First-principles data

| Compound | Space group | Method | Remark | Result |
|---|---|---|---|---|
| TiVS₄ | P3̄m1 | LDA | doubtful | unit cell volume (Z = 1) 97.18 Å³ |
| B2 caesium hydride | - | SevenNet-l3i5+D3(BJ) (machine-learned potential) | - | unit cell volume 55.21 Å³; number of atoms in the cell 2 |
| Mo₄AuGeC₂ | P6̄m2 | rMS-RPBEl | - | volume of the unit cell (Z = 1) 108.4 Å³; volume per atom 13.55 Å³ |
| TiSTe | P3m1 | rev-vdW-DF2 | - | cell volume V (Z = 3) 208.1 Å³ |
| Ca₄CTeI₂ | C2/m | SevenNet-l3i5 (machine-learned potential) | - | volume of the unit cell (Z = 2) 486.6 Å³ |
| ZnPbSi | F-43m | TM | - | unit cell volume (Z = 4) 270.9 Å³ |
| W₂GaC | P6₃/mmc | PET-OMAD-S (machine-learned potential) | - | volume of the unit cell 105.7 Å³; number of atoms in the cell 8 |
| CaMn₂Bi₂ | P3̄m1 | r²SCAN | - | cell volume 140.9 Å³; number of atoms in the cell 5; volume per atom 28.18 Å³ |
| Na6BiTaO8 | P2 | HSE | - | cell volume 202.2 Å³; number of formula units Z 1 |
| Na₂Ba₅Sr₁₀Si₃₂ | P1 | r²SCAN | - | unit cell volume (Z = 1) 1312 Å³ |
| InTe (indium(II) telluride) | Fm3̄m | GGA-PBEsol | - | unit cell volume 231.9 Å³; number of formula units Z 4; volume per atom 28.99 Å³ |
| ordered Ba₀.₅Sr₀.₅ZrO₃ | Fm3̄m | r²SCAN | - | volume of the unit cell (40 atoms) 583.2 Å³; volume per atom 14.58 Å³ |